We ran MACE-MPA-0 (machine-learned potential) on kesterite Cu2ZnSnS4 and found that its cell volume (16 atoms) is 326.2 Å³. We ran SG4 on Ca2Ir3Si (R-3m, rhombohedral) and found that its conventional cell volume (hexagonal axes, 18 atoms) is 305.3 Å³. We ran r2SCAN on Ni3In2 (Pnma, orthorhombic) and found that its unit cell volume is 297.8 Å³ and its number of atoms in the cell is 20. We ran r2SCAN on Zr4Au2In5 (P2/m, monoclinic) and found that its volume of the conventional unit cell (11 atoms) is 234.9 Å³. We ran r²SCAN+rVV10 on NiTiF8 (C2, monoclinic) and found that its unit cell volume (20 atoms) is 226.2 Å³ and its volume per atom is 11.31 Å³. We ran r2SCAN on La2Ni2Al (Immm, orthorhombic) and found that its unit-cell volume (10 atoms) is 208.5 Å³. We ran SevenNet-l3i5 (machine-learned potential) on TiYAl2O6 (I-42m, tetragonal) and found that its unit cell volume (20 atoms) is 195.5 Å³ and its volume per atom is 9.775 Å³. When Ti2CoNiSi4 (Pm, monoclinic) is calculated with PBEsol, the volume of the unit cell is 100.6 Å³ and the number of atoms in the cell is 8. When ordered Sn0.5Si0.5O2 (P63mc, hexagonal) is calculated with SevenNet-l3i5 (machine-learned potential), the conventional cell volume is 273.1 Å³ and the number of atoms in the cell is 12. When Tl2PbNiO6 (C2) is calculated with r²SCAN+U, the cell volume is 257.8 Å³ and the number of formula units Z is 2. We ran r2SCAN on InGa3P3As (P1) and found that its cell volume V is 177.2 Å³ and its number of formula units Z is 1. We ran r2SCAN on Ba2Ca4HfO8 (I4/mmm, tetragonal) and found that its unit cell volume is 509.7 Å³ and its number of atoms in the cell is 30. We ran vdW-DF3-opt2 on clathrate-I Ba4Cu3Ge20 and found that its cell volume is 1228 Å³ and its number of atoms in the cell is 54. When C8H6Br2Cu2N4 (P21/c, monoclinic) is calculated with r²SCAN+rVV10, the unit cell volume is 539.4 Å³, the number of atoms in the cell is 44 and the volume per atom is 12.26 Å³. When Al7NP3As3 (R3m, rhombohedral) is calculated with GFN1-xTB (tight binding), the cell volume V (hexagonal axes, Z = 3) is 847.0 Å³ and the volume per atom is 20.17 Å³. When La2InSi2 (Immm) is calculated with r²SCAN+rVV10, the cell volume V (10 atoms) is 250.3 Å³. When InGa4AlN6 (P3m1, trigonal) is calculated with PBE, the unit cell volume (Z = 1) is 147.1 Å³. We ran r2SCAN on In4AlPAs4 (Imm2) and found that its unit cell volume is 533.0 Å³ and its number of atoms in the cell is 20. When B6N5Sb (Cm, monoclinic) is calculated with PET-OMAD-S (machine-learned potential), the cell volume V is 211.2 Å³ and the number of formula units Z is 2. We ran PET-OMAD-S (machine-learned potential) on Ga4SbAs3 (P-43m, cubic) and found that its conventional cell volume is 192.9 Å³ and its number of formula units Z is 1. We ran SevenNet-l3i5 (machine-learned potential) on Cd2HgF6 (P-3m1, trigonal) and found that its volume of the conventional unit cell (9 atoms) is 128.1 Å³. When CeBC (I4mm, tetragonal) is calculated with PBEsol, the cell volume (Z = 2) is 91.11 Å³. We ran r2SCAN on RhZn3Ga (P213, cubic) and found that its cell volume (Z = 4) is 284.8 Å³. We ran PBEsol on RhIn3 (P42/mnm, tetragonal) and found that its unit cell volume (16 atoms) is 351.9 Å³. We ran r2SCAN on Ga2GeTe4 (C2/m, monoclinic) (remark: doubtful: this method may have relaxed the cell to another structure than the given one) and found that its unit-cell volume is 438.0 Å³ and its number of atoms in the cell is 14. When InGaAl2O6 (C2/c, monoclinic) is calculated with r²SCAN+D3(BJ), the unit cell volume is 458.6 Å³ and the number of formula units Z is 4. When YThPSe3 (P21/m) is calculated with r²SCAN+rVV10, the unit cell volume (Z = 2) is 277.9 Å³ and the volume per atom is 23.16 Å³. When WNbCSi (Pmm2, orthorhombic) is calculated with r2SCAN, the cell volume is 54.44 Å³ and the number of formula units Z is 1. When LaNiAs2 (P4/nmm, tetragonal) is calculated with r²SCAN+rVV10, the unit-cell volume (Z = 2) is 161.6 Å³. We ran SevenNet-l3i5 (machine-learned potential) on Co3NiSi8 (I4/mmm, tetragonal) and found that its unit-cell volume is 308.6 Å³ and its number of atoms in the cell is 24. We ran r²SCAN+rVV10 on Y8Bi3Te4Se (R-3m, rhombohedral) and found that its volume of the conventional unit cell (hexagonal axes) is 1398 Å³ and its number of formula units Z is 3. We ran PBEsol on NdCuSi (P63/mmc) and found that its cell volume V is 117.0 Å³ and its number of atoms in the cell is 6.